Calculated properties

anti-ThCr2Si2-type Er2BiO2 in I4/mmm by LDA+U (remark: other calculations of this phase find no net moment) => net magnetic moment per formula unit 5.94 μB
cubic SrRuO3 in Pm-3m by WC => magnetic moment per formula unit 1.40 μB
Ba2MgFeO6 in Fm-3m by r2SCAN+U => net magnetic moment 4.0 μB per formula unit
CsSnBr3 in Cmc21 by r2SCAN+rVV10 => net magnetic moment 0.00 μB per formula unit
In2TiFCl4 in P4/mmm by DFT (LDA) (remark: another spin order may be lower) => net moment 1.00 μB per formula unit
CsPr3Ru4Ir4Sn2Si6 in P-4m2 by DFT (r2SCAN) (remark: 4f moments left out) => net magnetic moment 0.00 μB per formula unit
BaCuO in I4/mmm by DFT (PBE) => net magnetic moment per formula unit 0.00 μB
Co2CuSn in Amm2 by DFT (r2SCAN) (remark: another spin order may be lower) => total magnetic moment per formula unit 2.87 μB
BaFe2O4 in P6322 by DFT (PBE) => total magnetic moment 0.00 μB per formula unit
quaternary Heusler CrFeCoGa in F-43m by optB86b-vdW (remark: doubtful) => net moment per formula unit 1.96 μB
Ba2Ge in Fm-3m by DFT (r2SCAN) => net magnetic moment 0.00 μB per formula unit
KPdAlCl6 in P21/m by DFT (r2SCAN) => magnetic moment per formula unit 0.00 μB